rhombohedral ordered Si0.5Ge0.5 (#166) by GFN1-xTB (tight binding) → cell volume (hexagonal axes, 24 atoms) 552.1 Å³